Calculated properties

The (1 1 0) surface of V-Ru-Ga compound V<sub>2</sub>Ru<sub>2</sub>Ga (Cmcm) (5.9 Å thin film) was studied in OFR2 (remark: doubtful: it includes the strain energy of another functional's geometry), where its surface energy σ equals 2.83 J/m².

Within r2SCAN+U+rVV10, Fe(NO3)3·5H2O (P-1) is found to have a calculated direct band gap of 2.18 eV.